First-principles data

Compound, Symmetry, Case, Method, Remark, Result
Ca2In4Bi3, C2/m, -, r²SCAN+rVV10, -, interband ε2 (3 eV) 9.9; interband ε2 (5 eV) 4.3
CaAl2Se4, P4/nbm, -, DFT-HSE06, -, calculated band gap 3.46 eV
V₂AlC (0001)/hexagonal MoTe₂ (0001) contact, -, -, r²SCAN+rVV10 with HSE06 band edges, this method failed a lab check: a barrier's change between two metals on one substrate, electron barrier 0.398 eV; hole barrier 0.811 eV
In₂GaN₃, "Cc, #9", -, DFT-HSE06, -, calculated widest gap near the Fermi level 1.332 eV; calculated gap between filled and empty levels 1.332 eV
ZrTiTe4, P2/m, -, r²SCAN+rVV10, -, field gradient Vzz (Zr) -4.65 ×10²¹ V/m²; field gradient's asymmetry (Zr) 0.03; quadrupole coupling size (Zr) 19.8 MHz; highest NQR line (Zr) 5.93 MHz; field gradient Vzz (Ti) -2.43 ×10²¹ V/m²; field gradient's asymmetry (Ti) 0.00
Mg5La2Y, I4/mmm, "(110) surface, 10.3 Å film", PET-MAD-S 1.6 (machine-learned potential), -, surface energy 0.81 J/m²
In2AlSe4, I-4, -0.75% biaxial strain in the (001) plane, MGGAC, -, calculated band gap 0.00 eV
Sn3WO6, C2/c, -, r²SCAN+rVV10, -, layer thickness between outermost nuclei 5.59 Å; layer spacing in the crystal 6.37 Å; shortest contact between layers 2.72 Å
Zn₃Mn₅O₈, "P6₃mc, #186", -, r²SCAN+U, -, volume 12.8 Å³ per atom
Ta₃Nb₂B₆, "Cmmm, #65", -, DFT-r2SCAN, "metallic, and in good metals electrons carry most of the heat", bulk over shear modulus 1.32; longitudinal sound speed 7.28 km/s; transverse sound speed 4.47 km/s; mean sound speed 4.93 km/s; Debye temperature 667 K; minimum lattice thermal conductivity 1.9 W/(m K)
Zr₆MnInBi, "P6̄, #174", -, v2-sregTM, -, density of states within about 0.4 eV of the Fermi level 1.079 states/eV per atom
Hf₅AuZn₄, "P4/mmm, #123", -, DFT-r2SCAN, -, bulk modulus 131 GPa
Ca₂PtAu₃Al₄, "P4̄m2, #115", -, DFT-r2SCAN, -, absorption of a small sphere in water (400 to 700 nm) 25 μm²/μm³; absorption of a small sphere in water (700 to 1350 nm) 3.7 μm²/μm³
AgF, "I4/mmm, #139", -, rVV10, -, density of states within about 0.2 eV of the Fermi level 0.330 states/eV per atom; mean Fermi velocity 2.235 10⁵ m/s
48.1In₂O₃-32.6GeO₂-19.3HfO₂ glass (mol%), -, -, r²SCAN+rVV10, a learned potential made the glass, electronic dielectric constant 4.09; static dielectric constant 15.8
AlSe, "P6₃/mmc, #194", -, DFT-HSE06, -, calculated least direct gap 2.91 eV
KCdSb, P4/nmm, "Tm on Cd's site, in the growth that favours it most", r²SCAN+rVV10 with HSE06 band edges, further charges may be stable, formation energy with Fermi level in mid gap 0.09 eV
Mn₃GeC, "Cmcm, #63", -, DFT-r2SCAN, -, largest spin moment within a sphere 2.78 μB; best other order less best altermagnet -71 meV per magnetic atom
Ag₈HgCd₁₅Al₈S₃₂, "I4̄, #82", -, r²SCANh, -, volume 23.2 Å³ per atom
LiScBeP2, P3m1, -, DFT-r2SCAN, -, calculated band gap 0.27 eV
AlAs0.125Sb0.875/In0.125Ga0.875Sb on InAs(001), -, -, HSE06+SOC, -, electron barrier from the first layer into the second -0.468 eV; hole barrier from the first layer into the second -0.561 eV; calculated first layer's gap 1.497 eV; calculated second layer's gap 0.468 eV
Fm-3m BaF2(111) on Fm-3m Li2O(111), -, -, r²SCAN+rVV10, -, work of separation 0.339 J/m²; shortest distance across 1.98 Å; interface dipole 0.0548 eV
CaPt₂AlGe, "P4/nmm, #129", -, DFT-r2SCAN, -, calculated band gap with spin-orbit coupling 0.00 eV
MgZnSn2As4, I-4, Cr on Sn's site, "the study of a defect (r²SCAN+rVV10, along one configuration coordinate)", -, "width of the defect's emission band at half its height, at 300 K 0.22 eV; defect's Huang-Rhys factor 8.4"
CuAgAl₂O₄, "P2/m, #10", -, AFQMC, -, cohesive energy 5.314 eV/atom
ZnS, P6222, "temperature: 600, doping: 20", r²SCAN with spin-orbit coupling, -, conductivity mass with 10²⁰ electrons per cm³ at 600 K 0.24 mₑ; peak power factor with electrons at 600 K for 10 fs 4.8 μW/(cm K²); peak power factor with electrons at 600 K for 10 fs along the best axis 33.3 μW/(cm K²); conductivity mass with 10²⁰ holes per cm³ at 600 K 0.55 mₑ; peak power factor with holes at 600 K for 10 fs 33.9 μW/(cm K²); peak power factor with holes at 600 K for 10 fs along the best axis 72.6 μW/(cm K²)
ordered Hf₀.₅Ti₀.₅As, "P6̄m2, #187", -, DFT-r2SCAN, -, mean Bader charge (Hf) 1.69 e; mean Bader charge (Ti) 1.45 e; mean Bader charge (As) -1.57 e
Mn₂NbSe₆, "C2/m, #12", -, DFT-HSE06, -, calculated band gap 0.00 eV
NaTmGeO₄, "Pnma, #62", -, DFT-r2SCAN, -, field gradient Vzz (Na) 1.32 ×10²¹ V/m²; field gradient's asymmetry (Na) 0.53; quadrupole coupling size (Na) 3.31 MHz; highest NQR line (Na) 1.73 MHz; field gradient Vzz (Ge) 6.18 ×10²¹ V/m²; field gradient's asymmetry (Ge) 0.92
Hf₆PtBi, "Pm3̄, #200", -, DFT-r2SCAN, -, formation energy -0.32 eV per atom
Li₂PaSe₃, "Immm, #71", -, r²SCAN+rVV10, -, net magnetic moment 0.00 μB per atom
ScTaSi2O8, I-4m2, -, r²SCAN shifted to the HSE06 gap, -, refractive index at 589 nm (across c) 1.94; refractive index at 589 nm (along c) 2.00